Q: What does WC give for CoMnS3 in P21/m (remark: another spin order may be lower)?
A: The net moment is 2.35 μB/formula unit.

Task: estimate the r2SCAN meta-GGA result for Li4Ti11B6O12 in P31m.
Answer: total magnetic moment 0.00 μB/formula unit

Task: estimate the r²SCAN+U result for monoclinic Rb2UCl6 in P2_1/c.
Answer: total spin moment 2.00 μB per formula unit

Task: estimate the DFT (PBE) result for orthorhombic Th2ZrNi4 in Immm.
Answer: magnetic moment 0.00 μB per formula unit